r2SCAN+rVV10 run on manganese phosphorus triselenide (MnPSe3) (space group C2/m, #12) finished: energy above hull (E_hull) = 0.0 meV/atom, cohesive energy = 3.53 eV atom⁻¹, crystal density = 4.54 g/cc
r2SCAN+U run on CuMn2(PO4)3 (space group P-1, #2) finished: energy above hull (E_hull) = 50 meV/atom, crystal density = 3.66 g/cc
r2SCAN run on RaPtPoO6 (space group P312, #149) finished: energy above hull (E_hull) = 0.0 meV/atom, cohesive energy = 4.26 eV atom⁻¹, crystal density = 7.90 g/cc, E_form (SOC) = -1.263 eV atom⁻¹
r2SCAN run on Na2BiIO6 (space group P21/c, #14) finished: energy above hull (E_hull) = 0.0 meV/atom, cohesive energy = 3.41 eV atom⁻¹, crystal density = 6.07 g/cc, E_form (SOC) = -1.073 eV atom⁻¹
r2SCAN run on La3AmO7 (space group Cmcm, #63) finished: energy above hull (E_hull) = 0.0 meV/atom, cohesive energy = 6.53 eV atom⁻¹, crystal density = 7.26 g/cc, E_form (SOC) = -3.494 eV atom⁻¹
r2SCAN+rVV10 run on C14H13NO4S (space group P21) finished: energy above hull (E_hull) = 218 meV/atom, cohesive energy = 5.02 eV atom⁻¹, crystal density = 1.56 g/cc
r2SCAN+rVV10 run on C24H24N2O12 (space group P-1) finished: energy above hull (E_hull) = 185 meV/atom, cohesive energy = 5.04 eV atom⁻¹, crystal density = 1.69 g/cc
r2SCAN run on K2RuOF4 (space group Pbam, #55) finished: energy above hull (E_hull) = 0.0 meV/atom, cohesive energy = 4.22 eV atom⁻¹, crystal density = 3.69 g/cc
r2SCAN+rVV10 run on C26H24N6O8 (space group P-1) finished: energy above hull (E_hull) = 292 meV/atom, cohesive energy = 5.01 eV atom⁻¹, crystal density = 1.64 g/cc
r2SCAN+rVV10 run on Ba3UZrS6 (space group R-3c, #167) finished: energy above hull (E_hull) = 0.0 meV/atom, cohesive energy = 5.63 eV atom⁻¹, crystal density = 5.28 g/cc, E_form (SOC) = -2.246 eV atom⁻¹
r2SCAN+U+rVV10 run on NiMn5O12 (space group C2/m) finished: energy above hull (E_hull) = 110 meV/atom, crystal density = 4.70 g/cc
r2SCAN+rVV10 run on Rb2Au2PaTe4 (space group C2/m, #12) finished: energy above hull (E_hull) = 23 meV/atom, cohesive energy = 3.78 eV atom⁻¹, crystal density = 7.01 g/cc
r2SCAN run on neodymium oxysulfide (Nd2O2S) (space group P-3m1, #164) (remark: 4f levels left out) finished: energy above hull (E_hull) = 0.0 meV/atom, crystal density = 6.27 g/cc [expt.: density = 6.47 g/cm³ (X-ray)]
r2SCAN run on KMgCoH6 (space group P312, #149) finished: energy above hull (E_hull) = 0.0 meV/atom, cohesive energy = 2.65 eV atom⁻¹, crystal density = 2.05 g/cc
r2SCAN+U run on LiFeF5 (space group C2/c, #15) finished: energy above hull (E_hull) = 13 meV/atom, crystal density = 3.23 g/cc
r2SCAN+rVV10 run on Tl2SrTa2O7 (space group C2/m) finished: energy above hull (E_hull) = 0.0 meV/atom, cohesive energy = 6.31 eV atom⁻¹, crystal density = 9.05 g/cc, E_form (SOC) = -2.669 eV atom⁻¹
r2SCAN+rVV10 run on C12H18F4O6 (space group P21212, #18) finished: energy above hull (E_hull) = 231 meV/atom, cohesive energy = 4.51 eV atom⁻¹, crystal density = 1.57 g/cc
r2SCAN+rVV10 run on RbPaCl14 (space group P1, #1) finished: energy above hull (E_hull) = 127 meV/atom, cohesive energy = 2.75 eV atom⁻¹, crystal density = 2.91 g/cc, E_form (SOC) = -1.124 eV atom⁻¹
r2SCAN+rVV10 run on RbGeTaS5 (space group P-1, #2) finished: energy above hull (E_hull) = 0.0 meV/atom, cohesive energy = 4.58 eV atom⁻¹, crystal density = 4.19 g/cc, E_form (SOC) = -1.004 eV atom⁻¹ [expt.: RbGeTaS5 (triclinic): density = 4.149 g/cm³ (calculated from X-ray cell)]
r2SCAN run on Cu2SiS3 (space group Cmc21, #36) finished: energy above hull (E_hull) = 8 meV/atom, cohesive energy = 4.10 eV atom⁻¹, crystal density = 3.99 g/cc [expt.: density = 3.81 g/cm³ (high-temperature form)]
r2SCAN+U+rVV10 run on CsCo2ScCl8 (space group C2/m, #12) finished: energy above hull (E_hull) = 82 meV/atom, crystal density = 2.87 g/cc
r2SCAN+U+rVV10 run on KMn2Cl6 (space group C2/m, #12) finished: energy above hull (E_hull) = 32 meV/atom, crystal density = 2.52 g/cc
r2SCAN+rVV10 run on sodium tetrachlorobismuthate (NaBiCl4) (space group C2/c, #15) finished: energy above hull (E_hull) = 24 meV/atom, cohesive energy = 3.00 eV atom⁻¹, crystal density = 3.49 g/cc, E_form (SOC) = -1.442 eV atom⁻¹
r2SCAN run on Cs2Pd(CO3)2 (space group C2/m, #12) finished: energy above hull (E_hull) = 4 meV/atom, cohesive energy = 4.97 eV atom⁻¹, crystal density = 4.19 g/cc
r2SCAN run on K2OsNCl5 (space group Pnma) finished: energy above hull (E_hull) = 79 meV/atom, cohesive energy = 3.58 eV atom⁻¹, crystal density = 3.40 g/cc, E_form (SOC) = -1.237 eV atom⁻¹
r2SCAN+rVV10 run on C21H14BrClN2 (space group P-1, #2) finished: energy above hull (E_hull) = 283 meV/atom, cohesive energy = 5.27 eV atom⁻¹, crystal density = 1.66 g/cc
r2SCAN+rVV10 run on C16H12N2O (space group P1, #1) finished: energy above hull (E_hull) = 247 meV/atom, cohesive energy = 5.28 eV atom⁻¹, crystal density = 1.29 g/cc
r2SCAN+rVV10 run on C16H26N2O7 (space group P1, #1) finished: energy above hull (E_hull) = 128 meV/atom, cohesive energy = 4.60 eV atom⁻¹, crystal density = 1.43 g/cc
r2SCAN+rVV10 run on KHgAuS2 (space group P2/c) finished: energy above hull (E_hull) = 33 meV/atom, cohesive energy = 2.91 eV atom⁻¹, crystal density = 6.48 g/cc, E_form (SOC) = -0.580 eV atom⁻¹
r2SCAN run on HfTi2Pt4Sb4 (space group I-42m) finished: energy above hull (E_hull) = 8 meV/atom, cohesive energy = 5.32 eV atom⁻¹, crystal density = 10.62 g/cc, E_form (SOC) = -0.884 eV atom⁻¹
r2SCAN+rVV10 run on K2EuMgSb2 (space group Pmc21, #26) finished: energy above hull (E_hull) = 1 meV/atom, cohesive energy = 2.79 eV atom⁻¹, crystal density = 4.25 g/cc, E_form (SOC) = -0.844 eV atom⁻¹
r2SCAN run on NaGdSiS4 (space group P21, #4) finished: energy above hull (E_hull) = 0.0 meV/atom, cohesive energy = 4.63 eV atom⁻¹, crystal density = 3.49 g/cc